First-principles data

DFT (PBEsol) run on CuSSe2SnY (Cc) finished: cell volume per atom = 22.3 Å³ per atom
DFT (r2SCAN) run on Cu2La3Si4 (C2/m) finished: cell volume per atom = 20.9 Å³ per atom
rMS-RPBEl run on InAlPAs (Pmm2), +1.5% uniaxial strain along [001] finished: cell volume per atom = 24.8 Å³ per atom
PET-OMat-S+D3(BJ) (machine-learned potential) run on O3Sr4 (P-43m) finished: cell volume per atom = 26.1 Å³ per atom
DFT (r2SCAN) run on RhRuZr6 (I4/mmm) finished: cell volume per atom = 20.2 Å³ per atom
DFT (r2SCAN) run on Mo2N2O6Ra3 (R-3m) finished: cell volume per atom = 18.2 Å³ per atom
PET-MAD-S 1.6 (machine-learned potential) run on GeK2PbSe4Sn (Cm) finished: cell volume per atom = 29.8 Å³ per atom
DFT (r2SCAN) run on Ge4PdPt3Sr2 (P-4m2) finished: cell volume per atom = 19.7 Å³ per atom
DFT (r2SCAN) run on Au4CaGa2Sn (R-3m) finished: cell volume per atom = 20.7 Å³ per atom
DFT (r2SCAN) run on Pd7Pt2Bi2 (Imm2) finished: cell volume per atom = 17.3 Å³ per atom
hybrid DFT (HSE06) run on C2LiO2 (C2/m), biaxial ε_∥ = -1%, (010) plane finished: cell volume per atom = 11.1 Å³ per atom
PET-MAD-S 1.6 (machine-learned potential) run on Hf4Mg3Zr2 (P-1), at a pressure of 1 GPa finished: cell volume per atom = 22.5 Å³ per atom